Calculated properties

Compound & Symmetry & Case & Functional & Result \\
\hline
RhNiKS$_{3}$ & No. 11 & - & r2SCAN & electron DOS effective mass 9.2 m0; N$_{C}$ (300 K) 6.9e+20 per cm³; energy separation to the next conduction band of the same spin 0.33 eV; m$_{h}$* 1.8 m0; hole density-of-states effective mass 3.4 m0; valence band effective density of states N$_{v}$ at 300 K 1.5e+20 per cm³ \\
Zr3Sn2Se8 & C2/m & F on Se's site, site 4i at 0.38 0 0.56 & r²SCAN+rVV10 with HSE06 band edges & (0/+1) thermodynamic transition level above the valence band edge 0.90 eV; (0/+1) thermodynamic transition level below the conduction band edge 0.00 eV \\
Ca2Ir2GeSi & P4mm & - & r2SCAN & N(E$_{F}$) 0.49 per eV per atom \\
Au(100) [Fm$\bar{3}$m]/CaS(100) [Fm$\bar{3}$m] & - & - & r²SCAN+rVV10 & shortest nearest-neighbor distance across the interface 2.69 Å; interfacial dipole energy 1.74 eV \\